Simulation summary

[r2SCAN+rVV10] AsSe₂ in C2/m, (110) surface, top layer As, then Se, from the bulk band edges: surface EA = 4.50 eV
[HSE06] Au₂BaSe₄Si in I222, (001) surface, top layer Au, then 2 Se, from the bulk band edges: surface EA = 3.71 eV
[r2SCAN] praseodymium gallate in Pnma, (001) surface, top layer 2 O, then O, from the bulk band edges (remark: 4f levels left out): surface EA = 2.21 eV
[HSE06] ordered ZnSn₀.₅Si₀.₅As₂ in I4̄2m, (100) surface, film thickness 5.7 Å: surface EA = 4.77 eV